formula & space group & case & functional & remark & result \\
\hline
Sr$_4$As$_2$O & I4/mmm, no. 139 & (001) surface plane & r²SCAN+rVV10 & - & surface ionization energy 3.24 eV \\
ordered Hg$_{0.5}$Zn$_{0.5}$S & P6$_3$mc, no. 186 & at the lattice parameters of HgZnSe$_2$ & PET-OMat-S (machine-learned potential) & - & lowest optical phonon at the zone centre (negative if imaginary) 25.81 cm⁻¹ \\
YCuO3 & P63cm & - & DFT-r2SCAN & - & sunlight absorbed by an opaque piece 70 %; daylight through a 10 nm film 59 %; width of hyperbolic range 0.00 eV; mean interband ε2 from 800 to 2500 nm 6.6 \\
LaNi9Si3 & C2/m & - & DFT-r2SCAN & - & mean Bader basin volume (La) 17.7 Å³; mean Bader basin volume (Ni) 11.8 Å³; mean Bader basin volume (Si) 11.6 Å³ \\
Al6PAs5 & P-4m2 & - & DFT (LDA) & doubtful: it includes the strain energy of another functional's geometry & formation energy -0.49 eV/atom \\
Ba$_4$ONF$_2$ & P2/m, no. 10 & - & DFT-r2SCAN & - & colour CIELAB (L*) 32; colour CIELAB (a*) -8; colour CIELAB (b*) -12; colour CIELAB (C*) 15 \\
TiMoSiGe & Pmm2, no. 25 & - & DFT-PBEsol & without LO-TO splitting & highest zone-center phonon frequency 391 cm-1 \\
MgMnRuGa & F-43m & - & DFT-r2SCAN & - & colour CIELAB (L*) 80; colour CIELAB (a*) -4; colour CIELAB (b*) 1; colour CIELAB (C*) 4 \\